Calculated properties

r2SCAN+rVV10 predicts that P4/mmm TaRu(110) on P-31c Ti3O(0001), fit 2 has a work of separation of 4.82 J/m2, a shortest interatomic distance across the interface of 2.48 angstrom and a ΔΦ (TaRu relative to Ti3O) of -0.0551 eV.
r2SCAN gives NaIn2I3 (space group No. 71) a calculated minimum direct band gap of 2.202 eV.
r2SCAN predicts that MgCd3Zn2Se6 (space group No. 8) (ε_biax = -1.5% in the (001) plane) has a maximum distance from Mg to its first-shell neighbors of 2.628 angstrom and a relative change in the (001) interplanar spacing of 1.690 %.
DD-RSH-CAM gives Rb2MgC2O6 (space group No. 166) a calculated minimum direct band gap of 9.335 eV.
HSE06 gives ZnGaAlAs2Se (space group No. 156) a calculated direct band gap of 1.84 eV, a crystallographic density D_x of 4.69 g cm⁻³ and a decomposition energy ΔE_d (compound minus competing phases) of 21 meV per atom.
HSE06 + spin-orbit coupling gives n-type carriers in PtSnS4 (space group No. 10) a maximum power factor divided by relaxation time at 300 K with a Seebeck coefficient magnitude of at least 100 μV/K of 20 ×10¹⁰ W/(m K² s).
r2SCAN+rVV10 with HSE06 band edges gives the tetragonal AgInSe2 (101)/tetragonal InGaSb2 (100) [zincblende (110)] heterojunction, coincidence cell 2 a barrier height for holes going from AgInSe2 to InGaSb2 of -0.863 eV and a barrier height for electrons going from InGaSb2 to AgInSe2 of -0.0934 eV.
HSE06 predicts that magnesium metasilicate post-perovskite (shear strain of +3.38% between the [010] and [100] directions) has a minimum optical phonon frequency ω_min at the Γ point (imaginary modes negative) of 197.7 1/cm.